Compound & Symmetry & Method & Cell volume V [Å³] & Number of atoms in the cell \\
\hline
KBaMnO3 & Cmce & PBE+U & 892.8 & 48 \\